## Ba3Ti4O9 (C2)
r2SCAN+U results
B/G ratio: 2.18
speed of longitudinal sound waves: 6.10 km s⁻¹
sound velocity vT (shear mode): 3.26 km s⁻¹
average sound speed v_avg: 3.64 km s⁻¹
Debye temperature (ΘD): 455 K
κL,min: 1.2 W/mK

## Cu2 Mn1 Pd9 (P4/mmm, No. 123)
r2SCAN results
remark: metallic, and in good metals electrons carry most of the heat
B/G ratio: 3.18
speed of longitudinal sound waves: 4.72 km s⁻¹
sound velocity vT (shear mode): 2.22 km s⁻¹
average sound speed v_avg: 2.50 km s⁻¹
Debye temperature (ΘD): 306 K
κL,min: 0.86 W/mK

## KZn(HPO4)(H2PO4)·H2O (P-1, No. 2)
r2SCAN results
B/G ratio: 2.32
speed of longitudinal sound waves: 4.19 km s⁻¹
sound velocity vT (shear mode): 2.19 km s⁻¹
average sound speed v_avg: 2.45 km s⁻¹
Debye temperature (ΘD): 326 K
κL,min: 0.95 W/mK

## C7H3OClF2 (P-1)
r2SCAN+rVV10 results
B/G ratio: 2.20
speed of longitudinal sound waves: 3.38 km s⁻¹
sound velocity vT (shear mode): 1.80 km s⁻¹
average sound speed v_avg: 2.01 km s⁻¹
Debye temperature (ΘD): 265 K
κL,min: 0.76 W/mK

## Ag1 C3 Ti4 (P6_3/mmc, No. 194)
r2SCAN results
remark: metallic, and in good metals electrons carry most of the heat
B/G ratio: 1.92
speed of longitudinal sound waves: 7.07 km s⁻¹
sound velocity vT (shear mode): 3.92 km s⁻¹
average sound speed v_avg: 4.36 km s⁻¹
Debye temperature (ΘD): 564 K
κL,min: 1.6 W/mK

## Ag5 Ca4 Sc1 (P4/mmm, No. 123)
r2SCAN results
remark: metallic, and in good metals electrons carry most of the heat
B/G ratio: 2.47
speed of longitudinal sound waves: 3.72 km s⁻¹
sound velocity vT (shear mode): 1.91 km s⁻¹
average sound speed v_avg: 2.14 km s⁻¹
Debye temperature (ΘD): 221 K
κL,min: 0.51 W/mK

## Mg2 Pt1 Si2 (C2/m, No. 12)
r2SCAN results
remark: metallic, and in good metals electrons carry most of the heat
B/G ratio: 2.70
speed of longitudinal sound waves: 5.17 km s⁻¹
sound velocity vT (shear mode): 2.57 km s⁻¹
average sound speed v_avg: 2.89 km s⁻¹
Debye temperature (ΘD): 334 K
κL,min: 0.86 W/mK

## Ba1 Se3 Te1 (Pnma, No. 62)
r2SCAN+rVV10 results
B/G ratio: 1.93
speed of longitudinal sound waves: 3.03 km s⁻¹
sound velocity vT (shear mode): 1.68 km s⁻¹
average sound speed v_avg: 1.87 km s⁻¹
Debye temperature (ΘD): 177 K
κL,min: 0.36 W/mK